Calculated properties

| compound | symmetry | system | theory | 300 K Seebeck coefficient when doped to 1e+18 carriers per cubic centimeter [μV/K] | 300 K Seebeck coefficient when doped to 1e+19 carriers per cubic centimeter [μV/K] | 300 K Seebeck coefficient when doped to 1e+20 carriers per cubic centimeter [μV/K] |
|---|---|---|---|---|---|---|
| triclinic CsHS2O7 | P-1, triclinic | electrons in the conduction band | r²SCAN + spin-orbit coupling | -425 | -233 | -79 |